Crystal, Symmetry, Method, Result
LiEu4Ti3O12, P-1, r2SCAN, average Li Bader charge 0.90 e; average Eu Bader charge 2.00 e; average Ti Bader charge 2.31 e; average O Bader charge -1.32 e
Rb3SnF7, Cm, r2SCAN, average Rb Bader charge 0.92 e; average Sn Bader charge 2.83 e; average F Bader charge -0.80 e
Cu3PO4, I-42m, r2SCAN, average Cu Bader charge 0.73 e; average P Bader charge 3.84 e; average O Bader charge -1.51 e
Sc3Zn4Sn2, C2/m, r2SCAN, average Sc Bader charge 1.44 e; average Zn Bader charge -0.51 e; average Sn Bader charge -1.13 e
Li4In3RhO8, R-3m, r2SCAN, average Li Bader charge 0.91 e; average In Bader charge 1.88 e; average Rh Bader charge 1.26 e; average O Bader charge -1.32 e
Rb2LiRh3F12, R-3m, r2SCAN, average Rb Bader charge 0.94 e; average Li Bader charge 0.92 e; average Rh Bader charge 1.68 e; average F Bader charge -0.65 e
La2AlSi2, Pbam, r2SCAN, average La Bader charge 1.29 e; average Al Bader charge -0.08 e; average Si Bader charge -1.25 e
CsTlHfCl6, P-31c, r²SCAN+rVV10, average Cs Bader charge 0.89 e; average Tl Bader charge 0.79 e; average Hf Bader charge 2.51 e; average Cl Bader charge -0.70 e
PdAu6Zn8, R-3, r2SCAN, average Pd Bader charge -0.16 e; average Au Bader charge -0.73 e; average Zn Bader charge 0.57 e
La4Rh7P6, Im-3m, r2SCAN, average La Bader charge 1.59 e; average Rh Bader charge -0.35 e; average P Bader charge -0.66 e
Nb2VB4, Immm, r2SCAN, average Nb Bader charge 1.06 e; average V Bader charge 1.30 e; average B Bader charge -0.85 e
HfZrPdCu, Amm2, r2SCAN, average Hf Bader charge 1.51 e; average Zr Bader charge 1.47 e; average Pd Bader charge -1.73 e; average Cu Bader charge -1.25 e
BaGa2Se2S2, Cccm, r²SCAN+rVV10, average Ba Bader charge 1.53 e; average Ga Bader charge 1.20 e; average Se Bader charge -0.92 e; average S Bader charge -1.04 e
C14H18F2N6O6, P-1, r²SCAN+rVV10, average C Bader charge 0.85 e; average H Bader charge 0.28 e; average O Bader charge -1.26 e; average N Bader charge -1.32 e; average F Bader charge -0.69 e
La2CrC2, P42/mnm, r2SCAN, average La Bader charge 1.18 e; average Cr Bader charge 0.94 e; average C Bader charge -1.65 e
La4Pt3, R-3c, r2SCAN, average La Bader charge 1.40 e; average Pt Bader charge -1.86 e